First-principles data

AgAl (P4mm) by EAM (force field) => cell volume V 133.7 Å³, number of formula units Z 4